r2SCAN+rVV10 predicts that FeGa2Se4 [P-42m, #111] has a net magnetic moment μ of 0.00 Bohr magnetons per atom.
r²SCAN gives EuCu2Si2 [I4/mmm, #139] a net magnetic moment μ of 0.00 Bohr magnetons per atom.
optB86b-vdW predicts that ordered GeSe0.5S0.5 [R3m, #160] has a net magnetic moment μ of 0.00 Bohr magnetons per atom.
r²SCAN gives Mg2SnO4 [Cmmm] a net magnetic moment μ of 0.00 Bohr magnetons per atom.